Simulation summary

compound & symmetry & case & functional & electronic density of states near the Fermi level (within about 0.2 eV) [states/eV per atom] \\
\hline
hexagonal YMgGe & P6$_{3}$/mmc & cell parameters taken from YAuGe & r2SCAN meta-GGA & 0.487 \\